| Compound | Space group | System | Functional | Result |
|---|---|---|---|---|
| BaCd₃O₄ | Cmmm | - | HISS | calculated VBM–CBM gap 1.52 eV |
| MnB2SiO6 | R-3 | - | DFT-r2SCAN | largest local magnetic moment (spin contribution) 4.597 μ_B |
| mangangordonite (MnAl₂(PO₄)₂(OH)₂·8H₂O) | - | - | r2SCAN+U | nearest-neighbour H–O distance 0.97 Å; nearest-neighbour P–O distance 1.54 Å; nearest-neighbour Al–O distance 1.86 Å; nearest-neighbour Mn–O distance 2.16 Å |
| C4H4Br2CuN8O6 | P21/c | - | r2SCAN+rVV10 | electron occupation of the 2p subshell per nitrogen atom 3.0; occupied N 2p band center relative to the valence band maximum -5.42 eV; electron occupation of the 1s subshell per hydrogen atom 0.7; occupied H 1s band center relative to the valence band maximum -7.75 eV; electron occupation of the 4p subshell per bromine atom 2.4; occupied Br 4p band center relative to the valence band maximum -6.81 eV |
| scandium sesquisulfide | P1̄ | - | DFT-r2SCAN | energy separation between the two highest valence bands 0.00 eV |
| 3R-tantalum diselenide | - | at 6 gigapascals | HISS | electronic DOS in a window of about ±0.2 eV centered on the Fermi energy 0.585 states/eV per atom; average Fermi velocity 3.661 10⁵ m/s |
| ScAgIn | P-6m2 | - | DFT-r2SCAN | worst-axis ρ_0λ 18.8 ×10⁻¹⁶ Ω m²; current spin polarisation P 6 % |
| BaO₅Zr₂ | C2/m | - | r2SCAN shifted to the HSE06 gap | refractive index at 589 nm nearly normal to the bc plane 2.00; refractive index n_b at 589 nm 2.01; n(589 nm) at 6° from c 2.01 |